Computed values

Calculations on hcp Sc (P63/mmc) with rev-vdW-DF2 yield a bulk modulus B_0 of 57 GPa. Experiment gives it a bulk modulus of 54.6 GPa (hcp).